First-principles data

formula, symmetry, theory, remark, result
Pd3La3Te4, "I-43d, #220", r2SCAN+rVV10, -, elastic constant (C11) 124 GPa; elastic constant (C12) 61.5 GPa; elastic constant (C44) 28.9 GPa
Rh3PaH, "Pm-3m, #221", r2SCAN, -, reflectance (450 nm) 47 %; reflectance (550 nm) 45 %; reflectance (633 nm) 39 %; reflectance (650 nm) 40 %
VSe5, "Cmcm, #63", r2SCAN+rVV10, "may be too low, without LO-TO splitting", highest phonon frequency 341 cm-1
CoLaN, "P4_2/mmc, #131", r2SCAN, -, interband ε2 (3 eV) 9.0; interband ε2 (5 eV) 7.1